## cubic tin(II) telluride
GGA-PBE results
volume of the conventional unit cell (8 atoms): 267.5 Å³

## TiTa<sub>2</sub>Ru<sub>4</sub>Al (R-3m, rhombohedral)
GGA-PBEsol results
unit cell volume (hexagonal axes, 24 atoms): 349.7 Å³
volume per atom: 14.57 Å³

## Zn<sub>2</sub>CuGaSe<sub>4</sub> (Amm2, orthorhombic)
GGA-PBEsol results
volume of the conventional unit cell: 354.3 Å³
number of atoms in the cell: 16

## TiTaC<sub>2</sub> (P4/mmm, tetragonal)
GGA-PBE results
unit-cell volume: 42.91 Å³
number of atoms in the cell: 4

## Ca<sub>2</sub>AuBi (Amm2, orthorhombic)
r²SCAN+rVV10 results
conventional cell volume (8 atoms): 226.0 Å³

## Ni<sub>2</sub>RhPt<sub>2</sub> (P4mm, tetragonal)
r²SCAN results
unit cell volume: 132.4 Å³
number of formula units Z: 2

## potassium rubidium copper bromide (KRb5Cu2Br4) (C2/m, #12)
PET-MAD-S 1.6 (machine-learned potential) results
unit cell volume: 988.2 Å³
number of formula units Z: 2

## Ru<sub>7</sub>Pt (P4/mmm, tetragonal)
LDA results
volume of the conventional unit cell: 110.2 Å³
number of formula units Z: 1
volume per atom: 13.78 Å³

## Sr<sub>4</sub>GeTeI<sub>2</sub> (P2/m, monoclinic)
r²SCAN-L results
unit-cell volume: 307.6 Å³
number of formula units Z: 1
volume per atom: 38.45 Å³

## rhombohedral LaAlO3 (R-3c)
GGA-PBEsol results
conventional cell volume (hexagonal axes): 323.7 Å³
number of atoms in the cell: 30

## α-BaSnP<sub>2</sub>O<sub>8</sub>
GGA-PBE results
unit cell volume: 359.1 Å³
number of formula units Z: 2

## CdTe<sub>2</sub> (Pnnm, orthorhombic)
r²SCAN+rVV10 results
cell volume (6 atoms): 190.4 Å³

## Ca2CoSi2O7 (P-421m)
r²SCAN+U results
unit cell volume (Z = 2): 307.0 Å³
volume per atom: 12.79 Å³

## Ag2Al3 (P-3m1)
GGA-PBE results
conventional cell volume (5 atoms): 91.16 Å³

## magnesium tellurite (Pnma, orthorhombic)
GGA-PBEsol results
cell volume V: 238.0 Å³
number of formula units Z: 4

## GdTa3O2N4 (Amm2)
GGA-PBE results
unit-cell volume: 278.8 Å³
number of atoms in the cell: 20

## AlZr<sub>2</sub>Se<sub>6</sub> (P2<sub>1</sub>/m, monoclinic)
r²SCAN+rVV10 results
unit cell volume (72 atoms): 1932 Å³
volume per atom: 26.83 Å³

## La<sub>8</sub>Bi<sub>3</sub>As<sub>3</sub> (C2, monoclinic)
r²SCAN+rVV10 results
cell volume (Z = 2): 862.7 Å³

## GaAlNAs (R3m, rhombohedral)
r²SCAN results
volume of the unit cell (hexagonal axes): 199.0 Å³
number of formula units Z: 3
volume per atom: 16.58 Å³

## Ga<sub>4</sub>SiO<sub>8</sub> (C2/m, monoclinic)
r²SCAN results
unit cell volume (Z = 2): 271.7 Å³

## Sc5PdGe4 (P4/mmm)
GGA-PBEsol results
unit cell volume: 180.2 Å³
number of atoms in the cell: 10

## Cd<sub>2</sub>Zn<sub>6</sub>S<sub>6</sub>TeSe (Pm, monoclinic)
Stillinger-Weber (force field) results
unit-cell volume: 360.4 Å³
number of formula units Z: 1

## Al<sub>5</sub>Bi<sub>3</sub>Se<sub>3</sub> (Pmm2, orthorhombic)
LDA results
unit cell volume (11 atoms): 314.6 Å³

## Sc<sub>3</sub>C<sub>2</sub>Ge (P6<sub>3</sub>/mmc, hexagonal)
GGA-PBEsol results
unit cell volume: 181.2 Å³
number of atoms in the cell: 12